PBEsol predicts that tetragonal Hf3ZrSi4S4 (space group No. 107) has a cell volume of 390.5 Å³ and a number of formula units Z of 2.
HSEsol gives orthorhombic barium magnesium beryllium selenide (BaMg2BeSe4) (space group No. 40) a unit-cell volume (32 atoms) of 823.0 Å³.
PET-OMat-S+D3(BJ) (machine-learned potential) predicts that orthorhombic Cs4Ca4AsPSb2 (space group No. 40) has a unit cell volume of 1847 Å³, a number of formula units Z of 4 and a volume per atom of 38.47 Å³.
PBE+D3(BJ) gives orthorhombic AlB3Sb4 (space group No. 44) a unit cell volume (Z = 2) of 365.2 Å³.
HSE06 predicts that monoclinic thallium lead iodide (Tl2PbI4) (space group No. 12) has a cell volume V of 630.9 Å³ and a number of formula units Z of 2.
PBEsol predicts that MgZnS2 (space group R3m) has a volume of the unit cell (hexagonal axes) of 250.1 Å³ and a number of formula units Z of 3.
PBEsol gives NbSn2 (space group Fddd) a volume of the conventional unit cell of 1052 Å³ and a number of formula units Z of 16.
rev-vdW-DF2 gives monoclinic As4SeS (space group No. 7) a unit-cell volume of 264.3 Å³ and a number of atoms in the cell of 12.
r²SCAN+D4 predicts that wurtz-kesterite Li2ZnSnSe4 has a cell volume (Z = 2) of 392.3 Å³.
PBEsol predicts that rhombohedral Pb3Sn2STe4 (space group No. 160) has a unit cell volume (hexagonal axes, 30 atoms) of 924.2 Å³ and a volume per atom of 30.81 Å³.
SevenNet-0 (machine-learned potential) predicts that L12 ZnPt3 has a volume of the unit cell of 61.24 Å³ and a number of atoms in the cell of 4.
HSE06 predicts that orthorhombic bismuth aluminum oxide (Bi2Al4O9) (space group No. 55) has a cell volume V (30 atoms) of 357.9 Å³.
r²SCAN+rVV10 predicts that tetragonal Be2SnSiP4 (space group No. 82) has a cell volume V of 289.9 Å³, a number of formula units Z of 2 and a volume per atom of 18.12 Å³.
r²SCAN+rVV10 gives monoclinic bismuth magnesium telluride (Bi2Mg8Te5) (space group No. 5) a cell volume V of 982.8 Å³, a number of formula units Z of 2 and a volume per atom of 32.76 Å³.
r2SCAN gives orthorhombic lithium americium oxide (LiAmO2) (space group No. 62) a volume of the unit cell (Z = 4) of 216.8 Å³.
r2SCAN predicts that orthorhombic strontium gallium germanide (Sr6GaGe) (space group No. 25) has a cell volume of 355.4 Å³ and a number of atoms in the cell of 8.